Computed values

When ordered Ta0.5Nb0.5N in Pmm2, orthorhombic is calculated with PBEsol, the volume of the conventional unit cell is 42.55 Å³, the number of atoms in the cell is 4 and the volume per atom is 10.64 Å³.

When Ga2Al2As3P in Fmm2, orthorhombic is calculated with PBEsol, the volume of the conventional unit cell is 708.6 Å³ and the number of formula units Z is 4.

We ran optB88-vdW on ZrSn3Se8 in P-3m1, trigonal and found that its unit cell volume is 326.6 Å³ and its number of formula units Z is 1.

We ran r2SCAN+rVV10 on AgHg3As2Cl3 in C2/c, monoclinic and found that its conventional cell volume (Z = 12) is 2769 Å³.

We ran PBE+D3(BJ) on tetradymite-type Sb2SeTe2 and found that its unit cell volume (hexagonal axes) is 445.2 Å³ and its number of formula units Z is 3.

When Ge3Sn in P-4m2, tetragonal is calculated with LDA, the unit-cell volume is 101.4 Å³ and the number of formula units Z is 1.

We ran EAM (force field) on FePt2 in I4/mmm and found that its cell volume (6 atoms) is 80.92 Å³.

We ran AM05 on cubic calcium titanate in Pm-3m, cubic and found that its volume of the unit cell is 57.08 Å³, its number of formula units Z is 1 and its volume per atom is 11.42 Å³.